Computed values

monoclinic ordered CdI0.5Cl1.5 (C2/m); r2SCAN+rVV10; zz component of the I electric-field-gradient tensor in its principal axis system -6.92 ×10²¹ V/m²; (Vxx − Vyy)/Vzz at the I site 0.82; magnitude of the I quadrupole coupling constant 115 MHz; highest NQR transition frequency for I 31.3 MHz